Computed values

| Compound | Symmetry | Method | Remark | Result |
|---|---|---|---|---|
| CsCl-type LiMg | - | PBE | - | cell volume 40.45 Å³; number of atoms in the cell 2 |
| tetragonal MnCo6Pt | #123 | PBEsol | doubtful | unit cell volume 87.84 Å³; number of formula units Z 1; volume per atom 10.98 Å³ |
| hexagonal Y3CuAl3Ge2 | #189 | r2SCAN | - | unit cell volume (9 atoms) 176.7 Å³; volume per atom 19.63 Å³ |
| orthorhombic ThRhPd2 | #63 | r2SCAN+rVV10 | - | cell volume V (Z = 8) 569.6 Å³; volume per atom 17.80 Å³ |
| tetragonal AgCuIn4 | #97 | PBE | - | unit cell volume (Z = 2) 266.4 Å³ |
| triclinic CsS3 | #2 | r2SCAN | - | unit-cell volume (16 atoms) 509.0 Å³; volume per atom 31.81 Å³ |
| cubic CsTlCl3 | #225 | LDA | - | conventional cell volume 1272 Å³; number of formula units Z 8 |
| rhombohedral KSn2Sb2 | #166 | r2SCAN | - | conventional cell volume (hexagonal axes, 15 atoms) 510.0 Å³ |
| monoclinic CaBi4O9 | #13 | r2SCAN | - | cell volume 412.2 Å³; number of atoms in the cell 28 |
| Ta2Mo | Fmmm | EAM (force field) | - | unit cell volume 204.8 Å³; number of atoms in the cell 12 |
| HfZrRuN3 | P21/m | revPBE | - | unit cell volume 140.3 Å³; number of formula units Z 2 |
| rhombohedral TiVO3 | #148 | r2SCAN | - | conventional cell volume (hexagonal axes) 308.4 Å³; number of atoms in the cell 30; volume per atom 10.28 Å³ |
| monoclinic ScP2O7 | #4 | r2SCAN | - | cell volume 298.6 Å³; number of atoms in the cell 20 |
| tetragonal RuRhSn4 | #97 | TM | - | volume of the conventional unit cell (12 atoms) 231.0 Å³ |
| rhombohedral PdCu | #166 | PET-MAD-S 1.6 (machine-learned potential) | - | unit cell volume (hexagonal axes) 80.21 Å³; number of atoms in the cell 6; volume per atom 13.37 Å³ |
| hexagonal LaYNi4Ga2 | #187 | mBEEF | - | unit cell volume 138.1 Å³; number of atoms in the cell 8 |